First-principles data

Formula	Space group	Functional	Result
sanmartinite (ZnWO$_{4}$)	-	vdW-DF3-opt2	elastic constant C33 282 GPa; elastic constant C44 67.0 GPa; elastic constant C66 27.4 GPa
tetragonal Y$_{2}$Pb	#129	r2SCAN meta-GGA	elastic constant C33 134.2 GPa; elastic constant C44 36.06 GPa; Poisson's ratio (Hill average) 0.233; longitudinal speed of sound in a polycrystal 3.870 km/s; transverse speed of sound in a polycrystal 2.284 km/s; elastic Debye temperature 243.1 K
trigonal MoW$_{3}$S$_{7}$Te	#156	rVV10	elastic constant C33 57.61 GPa; elastic constant C44 14.28 GPa; Poisson's ratio (Hill average) 0.234